Computed values

TlLa3N (#221) | r2SCAN+rVV10 | heat of formation -1.0 eV/atom